DFT-r2SCAN predicts that barium zinc fluoride (Cmc21) has a unit cell volume (Z = 4) of 355.6 Å³ and a volume per atom of 14.82 Å³.
r²SCAN+D3(BJ) gives Cd5OTe4 (I-4m2) a conventional cell volume (20 atoms) of 589.7 Å³.
DFT-r2SCAN gives Sc5Pd2Au (I4/mcm) a unit cell volume (Z = 4) of 647.7 Å³.
DFT-PBEsol predicts that TiFe2Al (P4/mmm) has a unit-cell volume (Z = 1) of 47.77 Å³.
DFT-r2SCAN predicts that strontium hydroxyfluoride (Pmn21) has a unit-cell volume of 116.2 Å³, a number of atoms in the cell of 8 and a volume per atom of 14.53 Å³.
PET-OMAD-S+D3(BJ) (machine-learned potential) gives In2P2S2TeSe5 (P1) a volume of the unit cell of 300.4 Å³, a number of formula units Z of 1 and a volume per atom of 25.03 Å³.
DFT-r2SCAN predicts that ScHf5N4 (C2/m) has a unit cell volume (Z = 2) of 277.2 Å³.
DFT-r2SCAN predicts that ThHf2Fe9 (R-3m) has a volume of the conventional unit cell (hexagonal axes, 36 atoms) of 531.4 Å³ and a volume per atom of 14.76 Å³.
DFT-r2SCAN predicts that LaLuWO6 (P21) has a cell volume V of 262.3 Å³, a number of formula units Z of 2 and a volume per atom of 14.57 Å³.
DFT-PBEsol predicts that LaPdSi (Fdd2) has a unit-cell volume (24 atoms) of 520.2 Å³.
r²SCAN+D3(BJ) gives Cd2HgS2Te (P3m1) a unit-cell volume (Z = 1) of 168.9 Å³.
DFT-r2SCAN gives NiAs-type nickel(II) telluride (P63/mmc) a volume of the unit cell (Z = 2) of 73.96 Å³.
r²SCAN+D3(BJ) predicts that Bi2O2Te (I4/mmm) has a cell volume (Z = 2) of 200.1 Å³ and a volume per atom of 20.01 Å³.
DFT-HSE06 gives Nb2PtPd (I4/mmm) a unit cell volume (8 atoms) of 127.6 Å³.
PET-OMat-S (machine-learned potential) predicts that Cu2HgSiS3Se (Cm) has a unit-cell volume of 327.7 Å³ and a number of atoms in the cell of 16.
PET-OMat-S (machine-learned potential) gives spinel MnIn2O4 a volume of the conventional unit cell (56 atoms) of 772.5 Å³.
r²SCAN+U gives Mn2FeSbO6 (P21/c) a conventional cell volume (Z = 2) of 216.6 Å³.
r²SCAN+D3(BJ) predicts that Sn4PtS10 (C2/m) has a unit cell volume of 666.2 Å³ and a number of formula units Z of 2.
DFT-r2SCAN gives Sr2Gd2O5 (P-3m1) a volume of the conventional unit cell (Z = 6) of 841.9 Å³.
DFT-PBEsol gives Ca4ZnTe4S (Immm) a unit cell volume (Z = 2) of 562.8 Å³ and a volume per atom of 28.14 Å³.
DFT-r2SCAN gives CaCu3B (P4mm) a volume of the conventional unit cell of 69.20 Å³ and a number of formula units Z of 1.
r²SCAN+rVV10 predicts that CoPtSe4 (P2/m) has a cell volume (6 atoms) of 114.3 Å³.
MS2 gives TaRuBe4 (F-43m) a unit cell volume of 242.9 Å³ and a number of formula units Z of 4.
r²SCAN+rVV10 gives Ba2SnTe4 (P21/c) a cell volume (28 atoms) of 1094 Å³.